When BaOsAsO6 (P312) is calculated with r2SCAN (remark: not the ground state; doubtful: two programs disagree under PBEsol), the total spin moment per formula unit is 3.00 μB.
When LiGaF4 (Cmmm) is calculated with r2SCAN+U, the total magnetic moment per formula unit is 0.00 μB.
We ran r2SCAN+U on MnV2O7 (P-1) and found that its net moment per formula unit is 0.00 μB.
We ran LDA on RhCo2Ni2 (Immm) (remark: another spin order may be lower) and found that its magnetic moment is 5.12 μB per formula unit.
When CoNiRhAl (I-4m2) is calculated with LAK (remark: another spin order may be lower), the net moment per formula unit is 2.93 μB.
We ran PBEsol+SOC on CaFeRuGe2 (I-4m2) and found that its magnetic moment per formula unit is 2.13 μB.
When NdTh5 (P4/mmm) is calculated with r2SCAN (remark: 4f moments left out), the net magnetic moment is 0.00 μB per formula unit.
We ran r2SCAN on KCeIO6 (P312) and found that its magnetic moment per formula unit is 0.00 μB.
We ran r2SCAN on Y2Fe3RhGe4 (Ibam) (remark: the magnetic order is undecided) and found that its total magnetic moment per formula unit is 0.00 μB.
We ran r2SCAN+rVV10 on KCa2YO4 (Cm) and found that its magnetic moment is 0.00 μB per formula unit.
When Hf4NbN5 (R-3m) is calculated with r2SCAN, the magnetic moment per formula unit is 0.00 μB.
When CuMg2CoN2 (Pmmm) is calculated with r2SCAN, the net moment per formula unit is 0.00 μB.
We ran r2SCAN+U on Cu3Co4O7 (R3m) and found that its total magnetic moment per formula unit is 0.00 μB.
When Cs12Br13 (C2/m) is calculated with r2SCAN+rVV10, the magnetic moment is 0.00 μB per formula unit.
We ran r2SCAN+rVV10 on ReClF3 (P-1) and found that its net moment is 0.00 μB/formula unit.
We ran r2SCAN+rVV10 on KAsF6 (F-43m) and found that its total magnetic moment is 0.00 μB per formula unit.
We ran r2SCAN on Ca2Pb3Bi3 (Pmmm) and found that its total spin moment is 0.00 μB per formula unit.
We ran r2SCAN on CdCoFe2V2O10 (Pmn21) (remark: the magnetic order is undecided) and found that its total magnetic moment is 0.00 μB/formula unit.
When Ba2Rh4GaSb (P-3m1) is calculated with r2SCAN+rVV10, the total magnetic moment is 0.00 μB per formula unit.
We ran r2SCAN+rVV10 on Tl3InBr6 (P21/c) and found that its magnetic moment is 0.00 μB/formula unit.
When CaMn2O4 (Pbcm) is calculated with HSEsol (remark: in its own antiferromagnetic order), the magnetic moment is 0.00 μB per formula unit.
When Rb2CuNiCl6 (P-3m1) is calculated with PBEsol+SOC (remark: another spin order may be lower), the magnetic moment per formula unit is 2.97 μB.
We ran r2SCAN on Zr4W3Mo5 (P-6m2) and found that its total spin moment is 0.00 μB/formula unit.
When In7Ga8Al16CrO48 (C2) is calculated with r2SCAN (remark: the magnetic order is undecided), the net magnetic moment is 3.00 μB per formula unit.
We ran r2SCAN+U on Li4Mn8Fe3AlO16 (P-4m2) and found that its net magnetisation per formula unit is 25.00 Bohr magnetons.
When SrCaS2 (P4/mmm) is calculated with r2SCAN+rVV10, the net magnetisation per formula unit is 0.00 Bohr magnetons.
When Cu16NiFe7Sn8Se32 (Cm) is calculated with r2SCAN (remark: the magnetic order is undecided), the magnetic moment is 2.00 μB per formula unit.
When Cu2HgSiTeS3 (Cm) is calculated with HSE06, the total spin moment is 0.00 μB per formula unit.
When Cu2VS2 (P63/mmc) is calculated with r2SCAN+rVV10, the total magnetic moment per formula unit is 0.00 μB.
We ran PBEsol on B2 NiMn (Pm-3m) and found that its net magnetic moment is 4.32 μB per formula unit.
We ran r2SCAN on FeIr2Pd (R3m) (remark: other calculations of this phase find no net moment) and found that its total spin moment per formula unit is 2.79 μB.
We ran r2SCAN on GaHf11N12 (P-62m) and found that its total magnetic moment is 0.00 μB per formula unit.